Q: What does r²SCAN give for the (10-10) surface of Ti3Tc2Pd [P-3m1]?
A: The surface energy σ is 2.7 J/m².

Task: estimate the SG4 result for a (001) slab of IrPTe [#198] (film 9.0 angstroms in thickness) (remark: doubtful: it includes the strain energy of another functional's geometry).
Answer: surface energy σ 1.4 J/m²

Q: What does r²SCAN give for a (100) slab of calcium-ferrite-type CaGa2O4 (Ca termination above O)?
A: The surface energy σ is 1.5 J/m².

Q: What does r²SCAN give for a (100) slab of Zr3Pt4As4 [#215] (remark: may be polar)?
A: The surface energy σ is 1.3 J/m².

Task: estimate the r2SCAN+rVV10 result for a (210) slab of AgGa3 [#221].
Answer: surface energy σ 0.6 J/m²

Task: estimate the GGA-PBEsol result for a (11-20) slab of Li2UN2 [#164] (film 5.2 angstroms in thickness).
Answer: surface energy σ 1.4 J/m²

Q: What does r²SCAN give for a (011) slab of Cs3WAsSe3 [#62] (remark: perhaps lowered by a distortion)?
A: The surface energy σ is 0.2 J/m².

Q: What does r²SCAN give for a (0001) slab of NaCaPt6Ag2B2 [#191]?
A: The surface energy σ is 1.1 J/m².